Computed values

Li2HPO4·2H2O (P1) was studied in r2SCAN+rVV10, where its cell volume (Z = 1) equals 113.0 Å³ and its volume per atom equals 8.070 Å³.
ilmenite-type zinc metastannate (R-3) was studied in r²SCAN, where its volume of the unit cell (hexagonal axes) equals 343.7 Å³ and its number of formula units Z equals 6.
Within r2SCAN+U, VCdF4 (P21/c) is found to have a unit cell volume of 150.4 Å³ and a number of atoms in the cell of 12.
Within r²SCAN, SnCd2S4 (I-4) is found to have a unit cell volume of 361.3 Å³ and a number of formula units Z of 2.
Within r²SCAN, Nb2B3 (Cmcm) is found to have a cell volume V (20 atoms) of 201.8 Å³.
Mg2SnGeO6 (R3) was studied in AM05, where its volume of the unit cell (hexagonal axes) equals 320.1 Å³ and its number of formula units Z equals 3.
Within SevenNet-0 (machine-learned potential), zirconium tin carbide MAX phase is found to have a unit cell volume of 146.2 Å³ and a number of formula units Z of 2.
Within PBE, LuMoB4 (P-62m) is found to have a volume of the unit cell (18 atoms) of 190.6 Å³ and a volume per atom of 10.59 Å³.
Within MACE-MPA-0+D3(BJ) (machine-learned potential), Sr2ScNbO6 (Fm-3m) is found to have a conventional cell volume (40 atoms) of 539.8 Å³.
Within r²SCAN, CuUPO (P4/nmm) is found to have a volume of the conventional unit cell (8 atoms) of 118.6 Å³.
Within PET-OMat-S (machine-learned potential), Sr3CaPd4Ag4 (Pmm2) is found to have a conventional cell volume of 264.2 Å³ and a number of formula units Z of 1.
AgBiTe2 (silver bismuth telluride) (R3m) was studied in PET-MAD-S 1.6 (machine-learned potential), where its unit cell volume (hexagonal axes, 12 atoms) equals 450.5 Å³ and its volume per atom equals 37.55 Å³.